First-principles data

At the rVV10 level, AgAuS2 in #12 shows a lowest zone-centre optic mode frequency (negative when imaginary) of 47.87 cm-1. At the r2SCAN level, V2AlC in R3m shows a L* (CIELAB colour) of 74, an a* value of -5, a b* of 3 and a CIELAB chroma C* of 6. According to HSE06, Vac(Zn)× (next to 1 Ti and 10 Zn) in TiZn6 in #166 (28-atom cell) has a density of states N(E) averaged over approximately EF ± 0.4 eV of 0.334 states/eV per atom. According to r2SCAN, Li2HfNbIrPtGa2 in R3m has a volumetric mass density of 11.32 g/cc, an E_hull (compound itself excluded from the hull) of 7 meV per atom and a cohesive energy Ec of 5.08 eV per atom.